First-principles data

With PBEsol+DMFT, we obtain for NiIrWV [Pmmm] a coefficient of the T-linear term in the electronic heat capacity of 6.280 mJ/(mol K²).
With r²SCAN, we obtain for NiZr2Si [P21/m] an energy above the convex hull of 47 meV per atom, a cohesive energy (E_coh) of 5.90 eV per atom, a DOS at the Fermi level of 0.81 per eV per atom, a bare Sommerfeld coefficient of 7.64 mJ/(mol K²) and a crystal density of 6.40 g/cm³.
Calculations on the (001) surface of WCr2 [I4/mmm] (17.6 Å film) with PBEsol+DMFT yield a coefficient of the T-linear term in the electronic heat capacity of 17.604 mJ/(mol K²).
With r²SCAN, we obtain for Ga8MnY2 [P4/mmm] an energy above the convex hull of 47 meV per atom, a cohesive energy (E_coh) of 3.55 eV per atom, a DOS at the Fermi level of 0.32 per eV per atom, a bare Sommerfeld coefficient of 8.2 mJ/(mol K²) and a crystal density of 6.46 g/cm³.
Calculations on IrRhMg4Si2 [P-6m2] with r²SCAN yield an energy above the convex hull of 1 meV per atom, a cohesive energy (E_coh) of 4.21 eV per atom, a DOS at the Fermi level of 0.18 per eV per atom, a bare Sommerfeld coefficient of 3.52 mJ/(mol K²), a crystal density of 5.60 g/cm³ and a formation energy E_f calculated with spin–orbit coupling (SOC) of -0.606 eV per atom.
With PBEsol+DMFT, we obtain for CrZrSi4C6 [Pmm2] (-3% [001] uniaxial strain, lateral dimensions fixed) a coefficient of the T-linear term in the electronic heat capacity of 12.80 mJ/(mol K²).
With r²SCAN, we obtain for IrCoZr4 [I422] an energy above the convex hull of 43 meV per atom, a cohesive energy (E_coh) of 6.21 eV per atom, a DOS at the Fermi level of 0.93 per eV per atom, a bare Sommerfeld coefficient of 13.20 mJ/(mol K²), a crystal density of 8.73 g/cm³ and a formation energy E_f calculated with spin–orbit coupling (SOC) of -0.448 eV per atom.
With r²SCAN, we obtain for Pd2Mg5Sc [Immm] an energy above the convex hull of 105 meV per atom, a cohesive energy (E_coh) of 2.94 eV per atom, a DOS at the Fermi level of 0.50 per eV per atom, a bare Sommerfeld coefficient of 9.52 mJ/(mol K²) and a crystal density of 4.02 g/cm³.